Calculated properties

compound  symmetry  theory  coupling weighted logarithmic mean phonon energy [meV]  coupling weighted root mean square phonon energy [meV]  lambda times mean square phonon energy [meV²]  phonon energy below which half of lambda lies [meV]  highest phonon energy [meV]
fcc Ir  Fm-3m  r2SCAN  18  19  150  18  24